Calculated properties

| Crystal | Space group | Case | Theory | Result |
|---|---|---|---|---|
| As4S3 | R3m | - | QSGW with the vertex | QP energy gap at the vertex-corrected QSGW level 3.22 eV; vertex-corrected QSGW direct band gap 3.64 eV |
| CmAsO3 | P2_1/m | - | r2SCAN | energy separation to the next valence band of the same spin 0.08 eV |
| Mg(SCN)2·4H2O | P2_1/c | - | r2SCAN+rVV10 | energy above the convex hull 115 meV per atom; cohesive energy 4.15 eV atom⁻¹; ρ 1.56 g/cm3 |
| C10H6CaN4O4 | I41/amd | - | r2SCAN+rVV10 and r2SCAN | electron polaron coupling constant α 8.13; average longitudinal optical (LO) phonon energy 28 meV |
| ScCoAl | Amm2 | - | r2SCAN | N(EF) 0.58 per eV per atom |
| β-Y2Si2O7 | - | Al(Si) defect | r2SCAN with HSE06 band edges | photoluminescence linewidth at room temperature for recombination of a conduction-band electron with the defect in charge state 0 0.70 eV |
| RuAl5 | P-3m1 | - | r2SCAN | mean density of states in a window of roughly ±0.2 eV centred on EF 0.414 states/eV per atom; Hill shear modulus 65.51 GPa; Hill Young's modulus EH 164.8 GPa; second-order elastic constant C11 210.9 GPa; second-order elastic constant C12 57.29 GPa; second-order elastic constant C13 68.71 GPa |
| Cu(001) on Ta-ended Ta2N(0001) (ε-Fe2N structure) | - | - | r2SCAN+rVV10 | work of separation 4.41 J/m²; work of adhesion (limited to the metal's work of cohesion) 4.04 J/m²; wetting angle θ 0 degrees; separation between the metal and substrate slabs 1.99 Å |
| double perovskite Ca2CrReO6 | - | - | r2SCAN+U | magnitude of the Cr quadrupole coupling constant 5.25 MHz; highest-frequency Cr NQR line 3.02 MHz; EFG tensor eigenvalue Vzz for Re -14.2 ×10²¹ V/m²; ηQ(Re) 0.19; magnitude of the Re quadrupole coupling constant 667 MHz; highest-frequency Re NQR line 199 MHz |
| CaAg2SiTe4 | I222 | - | r2SCAN+rVV10 | E_f -0.47 eV atom⁻¹ |
| CaF2-type PtAl2 | - | +1.2% uniaxial strain along [111] | rev-vdW-DF2 | minimum optical phonon frequency ω_min at the Γ point (imaginary modes negative) 225.6 cm-1 |
| Cu6Al2CrTiO10 | Cm | - | r2SCAN+U | E_f -1.93 eV atom⁻¹ |
| SnGe2C3Si2 | P1 | -1.2% biaxial strain in the (001) plane | r2SCAN | mean atomic volume 14.1 Å³ per atom |
| Sr6Au9Ag3Al10Cd2 | P2 | close pair | r2SCAN+SOC | mean density of states in a window of roughly ±0.4 eV centred on EF 0.449 states/eV per atom |
| NiPtO3 | R-3 | at 600 K | r2SCAN+U | third- to second-order force ratio F3/F2 in percent at classical thermal displacements 17; % of heat-carrying phonon scattering from 4ph processes 9; tunnelling contribution as a percentage of thermal conductivity 2 |
| ThZn3Ga | I4mm | - | r2SCAN | elongation of the crystal's equilibrium form 1; Wulff shape flatness 1.05; weighted surface energy of the Wulff shape 1.395 J/m²; formation energy of a 5-nanometer particle -0.242 eV atom⁻¹; equilibrium morphology sphericity 0.95 |
| K6MnF12 | R-3 | - | HSE06 | theoretical band gap Eg 0.00 eV |
| V6NiGe | Pm-3 | - | r2SCAN | average atomic basin volume of vanadium from Bader analysis 11.6 Å3; average atomic basin volume of nickel from Bader analysis 15.8 Å3; average atomic basin volume of germanium from Bader analysis 18.1 Å3 |
| MgHg2Cl6 | P-1 | - | r2SCAN+rVV10 shifted to the HSE06 gap | long-wavelength limit of the optical refractive index n∞ 1.91; electronic dielectric constant 3.64; refractive index at 589 nm 1.95; birefringence in the long-wavelength limit 0.183; birefringence at 589 nm 0.202; constringence 27 |
| Ba2Zn2AsSbF2 | P4mm | -1.5% uniaxial strain along [100] | LDA | energy difference ΔE with respect to the unstrained lattice 1.064 meV per atom; tension-positive uniaxial stress -1.239 GPa |
| Cs3NaHg2F9 | P-3m1 | - | r2SCAN | avg. spin mag. moment per Hg (own + induced) 0.34 μ_B |
| Cs12NbIn6As9 | P-1 | - | r2SCAN+rVV10 | 5p orbital population per Cs atom (occupied states) 5.9; band center ε_5p − E_VBM of occupied Cs states -9.91 eV; 4d orbital population per Nb atom (occupied states) 4.2; band center ε_4d − E_VBM of occupied Nb states -2.55 eV; 5s orbital population per In atom (occupied states) 1.3; band center ε_5s − E_VBM of occupied In states -4.80 eV |
| Mo2AlB2 | P4/mbm | - | r2SCAN | elastic constant C11 467 GPa; elastic constant C12 187 GPa; elastic constant C13 174 GPa; elastic constant C33 493 GPa; elastic constant C44 208 GPa; elastic constant C66 131 GPa |
| BiI2F | Immm | - | r2SCAN shifted to the HSE06 gap+SOC | refractive index for 589 nm light polarised parallel to the a-axis 4.12; refractive index along the b axis at 589 nm 2.08; refractive index for 589 nm light polarised parallel to the c-axis 3.51 |